Calculated properties

* HfTaNbWC<sub>4</sub> (space group Cm): vdW-DF2 cell volume 191.1 Å³, number of atoms in the cell 16
* L12 Fe<sub>3</sub>Ga (space group Pm-3m): GGA-PBEsol unit-cell volume 46.59 Å³, number of atoms in the cell 4, volume per atom 11.65 Å³
* Hg<sub>9</sub>Se (space group R-3m): r²SCAN+rVV10 volume of the unit cell (hexagonal axes, Z = 3) 763.2 Å³
* Li<sub>2</sub>AgSn (space group F-43m): GGA-PBEsol cell volume (Z = 4) 272.2 Å³, volume per atom 17.02 Å³
* Hf2Te (space group I4/mmm): r²SCAN+rVV10 volume of the conventional unit cell (Z = 2) 129.2 Å³, volume per atom 21.53 Å³
* Zr<sub>8</sub>AgAuGa<sub>2</sub> (space group P422): HSE unit cell volume 249.6 Å³, number of atoms in the cell 12
* Hf<sub>3</sub>NbN<sub>4</sub> (space group P4/mmm): revPBE conventional cell volume 93.71 Å³, number of formula units Z 1
* trigonal Cd3SSeTe (space group P3m1, trigonal): Stillinger-Weber (force field) conventional cell volume 171.8 Å³, number of atoms in the cell 6
* monoclinic TaMoGe2Si2 (space group Cm, monoclinic): GGA-PBEsol cell volume (12 atoms) 175.3 Å³
* YCo<sub>6</sub>Ge<sub>6</sub> (space group Cmcm): GGA-PBE unit cell volume (Z = 4) 706.7 Å³, volume per atom 13.59 Å³
* Sc<sub>7</sub>Ge<sub>2</sub>Te<sub>2</sub> (space group Imm2): r²SCAN unit-cell volume (Z = 2) 494.5 Å³
* Zn<sub>5</sub>Se<sub>3</sub>Te<sub>2</sub> (space group C2/m): r²SCAN cell volume V 422.1 Å³, number of atoms in the cell 20
* Cs<sub>6</sub>PbI<sub>8</sub> (space group R-3): r²SCAN+rVV10 unit cell volume (hexagonal axes, Z = 3) 2332 Å³
* ZrRuCoGe (space group F-43m): r²SCAN unit cell volume (16 atoms) 235.0 Å³
* Zr<sub>2</sub>CdN (space group Cmcm): optB88-vdW unit cell volume (Z = 4) 275.4 Å³, volume per atom 17.21 Å³
* La<sub>2</sub>NHCl<sub>2</sub> (space group Ibam): HSE unit cell volume 479.0 Å³, number of formula units Z 4
* MnIr<sub>2</sub>Zn (space group R-3m): MACE-MPA-0 (machine-learned potential) cell volume (hexagonal axes, Z = 3) 165.9 Å³
* SnSe<sub>2</sub> (space group P6<sub>3</sub>/mmc): revPBE+D3(BJ) unit cell volume (6 atoms) 143.1 Å³
* AlGaN<sub>2</sub> (space group Pmn2<sub>1</sub>): PET-OMat-S (machine-learned potential) cell volume V (8 atoms) 89.44 Å³
* VPt2Si3 (space group Pmc21): PET-OMat-S (machine-learned potential) unit cell volume (12 atoms) 174.5 Å³
* Sc<sub>2</sub>CrTaN<sub>4</sub> (space group P6<sub>3</sub>/mmc): r²SCAN unit cell volume 165.6 Å³, number of atoms in the cell 16
* MgNiPtO<sub>4</sub> (space group Imma): r²SCAN+U volume of the unit cell (28 atoms) 310.0 Å³
* LaPdAg<sub>2</sub>In<sub>4</sub> (space group R-3m): GGA-PBEsol cell volume V (hexagonal axes, Z = 3) 521.2 Å³, volume per atom 21.72 Å³
* Nb<sub>3</sub>Sc<sub>2</sub>Zn (space group P4/mmm): PET-OMat-S (machine-learned potential) volume of the conventional unit cell (6 atoms) 114.7 Å³, volume per atom 19.11 Å³
* Au2HgSiS3Se (space group Cm): MACE-MPA-0 (machine-learned potential) (remark: doubtful: it relaxed to a cell whose proportions differ from the given one's by over 8%) conventional cell volume 403.3 Å³, number of atoms in the cell 16
* CoMnMoO<sub>6</sub> (space group P-42<sub>1</sub>m): PBE+U unit cell volume (18 atoms) 192.1 Å³, volume per atom 10.67 Å³
* SiSSe (space group P2<sub>1</sub>/c): HSE06+D3 volume of the unit cell 313.7 Å³, number of atoms in the cell 12, volume per atom 26.14 Å³
* Sr<sub>2</sub>TiRuO<sub>6</sub> (space group I4/m): MACE-MPA-0 (machine-learned potential) unit-cell volume (20 atoms) 249.4 Å³
* Sr2Pt3LiSb4 (space group P-4m2): HSEsol conventional cell volume 227.7 Å³, number of formula units Z 1
* Ti3Nb3Al2C4 (space group P-3m1): GGA-PBEsol volume of the unit cell 154.1 Å³, number of atoms in the cell 12
* Ac<sub>2</sub>ZnTiO<sub>6</sub> (space group P4mm): r²SCAN cell volume V 127.8 Å³, number of atoms in the cell 10, volume per atom 12.78 Å³
* BaAg<sub>2</sub>SnSe<sub>3</sub>S (space group P1): r²SCAN+rVV10 cell volume (Z = 1) 216.1 Å³